r2SCAN meta-GGA gives Co₄ZnSi₃ (space group R3, #146) a net moment per formula unit of 2.2 μB.